{"compound": "triclinic MgCo5(P2O7)4", "space_group": "P-1", "method": "r2SCAN+U", "conventional cell volume (42 atoms) [Å³]": 538.4, "volume per atom [Å³]": 12.82}
{"compound": "monoclinic Ca6Se4S", "space_group": "C2", "method": "PBEsol", "volume of the unit cell [Å³]": 583.5, "number of formula units Z": 2}
{"compound": "trigonal Na2SnBr6", "space_group": "P-31m", "method": "vdW-DF3-opt2", "cell volume V (9 atoms) [Å³]": 277.9}
{"compound": "tetragonal Au2CuAgIn8", "space_group": "I4/mmm", "method": "HSE06", "volume of the conventional unit cell [Å³]": 557.7, "number of atoms in the cell": 24}
{"compound": "MnVO4", "space_group": "Cmmm", "method": "r2SCAN+U", "unit cell volume (Z = 2) [Å³]": 115.0}
{"compound": "rhombohedral Ba2Mg17", "space_group": "R-3m", "method": "r2SCAN+rVV10", "conventional cell volume (hexagonal axes, Z = 3) [Å³]": 1507}
{"compound": "rhombohedral Mn2NH", "space_group": "R-3m", "method": "r2SCAN", "volume of the unit cell (hexagonal axes, Z = 3) [Å³]": 104.5}
{"compound": "hexagonal AgAuNi2O4", "space_group": "P6_3/mmc", "method": "PBE+U", "volume of the unit cell [Å³]": 192.0, "number of atoms in the cell": 16, "volume per atom [Å³]": 12.00}